DFT results

Q: What does r2SCAN+rVV10 give for trigonal GaGeAsS [P3m1]?
A: The shortest Ga–S distance is 2.36 Å and the shortest Ge–As distance is 2.42 Å.

Q: What does DFT-HSE06 give for triclinic C24H28Ni2 [P-1]?
A: The computed E_g (direct) is 2.23 eV.

Q: What does DFT-r2SCAN give for orthorhombic Au6CuPd5 [Cmmm]?
A: The interband part of Im ε(ω) at a photon energy of 0.5 eV is 28, the interband part of Im ε(ω) at a photon energy of 0.75 eV is 41, the interband part of Im ε(ω) at a photon energy of 1 eV is 41, the interband part of Im ε(ω) at a photon energy of 1.25 eV is 32, the interband part of Im ε(ω) at a photon energy of 1.5 eV is 25 and the interband part of Im ε(ω) at a photon energy of 2 eV is 15.

Q: What does r2SCAN+SOC give for tetragonal CrNb2B2 [P4/mbm]?
A: The orbital moment per Nb atom (M ∥ c) is -0.003 μ_B, the orbital moment per Cr atom (M ∥ c) is 0.004 μ_B, the Nb orbital moment for magnetization along the a axis is -0.002 μ_B and the Cr orbital moment for magnetization along the a axis is 0.003 μ_B.

Q: What does DFT-r2SCAN give for triclinic Mo4UNa6O18 [P-1]?
A: The shortest Mo–O distance is 1.73 Å, the shortest U–O distance is 1.81 Å and the shortest Na–O distance is 2.26 Å.

Task: estimate the DFT-r2SCAN result for orthorhombic Ga2IrLa6 [Amm2].
Answer: g(E_F) 0.75 per eV per atom

Q: What does DFT-r2SCAN give for orthorhombic Al2TiSi [Cmcm]?
A: The volume per atom is 15.3 Å^3/atom.

Q: What does DFT-PBEsol give for body-centered cubic V(111) surface (16.2-Å-thick slab)?
A: The density of states N(E) averaged over approximately E_F ± 0.2 eV is 1.638 states/eV per atom.

Q: What does r2SCAN with HSE06 band edges give for Ni at the Co position (Ni_{Co}) in hexagonal CoAgO2 [P63/mmc]?
A: The donor level (+/0) above E_v is 1.27 eV, the donor level (+/0) below E_c is 1.49 eV, the acceptor level (0/-) above E_v is 1.77 eV and the acceptor level (0/-) below E_c is 0.99 eV.

Q: What does HISS give for the (11-20) surface of Cd4ZnO5 [R3m] (7.0 Å film) (remark: doubtful: it includes the strain energy of another functional's geometry)?
A: The surface energy σ is 0.80 J/m^2.

Q: What does DFT-r2SCAN give for tetragonal Cd5Hg2S7 [I-4m2]?
A: The lowest zone-center optical phonon frequency (negative if imaginary) is 20.51 cm⁻¹.

Q: What does DFT-HSE06 give for orthorhombic TaTiN3 [Pnma]?
A: The volumetric mass density is 9.46 g/cm^3 and the decomposition energy ΔE_d (compound minus competing phases) is 211 meV/atom.

Q: What does r2SCAN+rVV10 give for rhombohedral CrSe2 [R3m]?
A: The energy cost of exfoliation per unit area (ΔE_exf) is 21.3 meV/Å^2, the E_exf per atom is 67 meV/atom, the single-layer ionisation potential is 5.95 eV and the 1L electron affinity is 5.43 eV.

Task: estimate the DFT-r2SCAN result for cubic CuW7Ta24 [Fm-3m].
Answer: volumetric mass density 17.11 g/cm^3, decomposition energy ΔE_d (compound minus competing phases) 46 meV/atom, cohesive energy 7.84 eV per atom and N(E_F) 0.97 per eV per atom

Task: estimate the SCAN result for cubic Cd3SbI3 [Pm-3m].
Answer: volume per atom 32.3 Å^3/atom

Q: What does r2SCAN+D3(BJ)-ATM give for monoclinic ScLuRb2S4 [P2/m] (remark: without LO-TO splitting)?
A: The highest optical phonon frequency at Γ is 298 cm⁻¹.